Computed values

Crystal; Symmetry; Case; Method; r²SCAN BTE mode-averaged phonon linewidth normalized by frequency at 300 K with mass substitution on one element [%]; Wave-like tunneling fraction of the lattice thermal conductivity at 300 K from the Boltzmann transport equation in r2SCAN with the mass of one element altered [%]; Four-phonon scattering fraction for heat-carrying modes at 300 K from the Boltzmann transport equation with r2SCAN and an altered atomic mass for one element [%]; Λ50 at 300 K (phonon BTE, r2SCAN, mass of one element changed) [nm]
Co₂Ba₃O₉; R-3c, No. 167; temperature: 300, mass of: Co, mass: 300.0; Boltzmann equation in r²SCAN, with Co's mass set to 300; 2.09; 7.95; 6.7; 24.2
Y2Sc2Tl2O; I4/mmm; temperature: 300, mass of: Tl, mass: 69.7; Boltzmann equation in r²SCAN, with Tl's mass set to 69.7; 1.36; 1.82; 11.9; 42.0